We ran r²SCAN with hybrid band edges on a-Ge2Sc2O7 deposited on 4H-SiC (remark: a learned potential made the glass; this method failed a lab check: barrier for electrons) and found that its electron barrier is 0.291 eV.
We ran TPSS on Cr1 Ni1 P1 (P-62m, no. 189) (remark: doubtful: it includes the strain energy of another functional's geometry) and found that its formation energy is -0.50 eV/atom.
When ZrMoGe2Sb2 (P4mm) is calculated with r²SCAN, the density is 8.164 g/cm³, the mean distance to the nearest neighbour is 2.779 Å, the lattice constant a is 3.751 Å, the lattice constant c is 8.327 Å and the mean distance from the Mo site to its 9 nearest neighbours is 2.823 Å.
When a S-on-Cl substitution in neodymium oxide chloride (NdOCl) (P4/nmm, no. 129) is calculated with r²SCAN with HSE06 band edges (remark: further charges may be stable), the zero phonon line (electron capture at charge 0) is 4.13 eV, the relaxation energy (electron capture at charge 0) is 0.97 eV, the mean phonon energy (electron capture at charge 0) is 36 meV, the lower bound on the Huang Rhys factor (electron capture at charge 0) is 26.8 and the emission peak if radiative (electron capture at charge 0) is 3.16 eV.
When a freestanding sheet of Pt3 Se10 Ti2 (C2/m, no. 12) (thickness of 2 layers) is calculated with rVV10, the cleavage energy is 0.48 J/m2.
We ran r²SCAN on amorphous Ta0.87Ti0.13Ox (remark: a learned potential made the glass) and found that its static dielectric constant is 22.2.
We ran r²SCANh on tetragonal trinickel phosphide and found that its net magnetic moment is 0.00 μB/atom.
We ran r²SCAN on Au2 Cs1 F8 Rb1 (Imm2, no. 44) (remark: doubtful: two programs disagree under PBEsol) and found that its mean distance to the nearest neighbour is 2.090 Å and its lattice constant a is 5.321 Å.
When the (101) facet of FeB-type thorium monosilicide (a half-occupied layer of Th termination above Th and Si) is calculated with r²SCAN, the work function is 3.02 eV.
When Cl4 Na1 Nb1 O1 (C2, no. 5) is calculated with LDA+U, the computed smallest direct gap is 2.260 eV.
When the (10-10) facet of N1 O1 Zr3 (R-3, no. 148) (a half-occupied layer of N1 O1 Zr3 termination above N1 O1 Zr3) is calculated with r²SCAN, the outer atoms move out from slab middle (Zr) is -0.13 Å, the outer atoms move out from slab middle (N) is -0.13 Å and the outer atoms move out from slab middle (O) is -0.11 Å.
When Cs2 F12 Np1 Zn3 (R-3m, no. 166) is calculated with r²SCAN+U, the net magnetic moment is 0.17 μB/atom.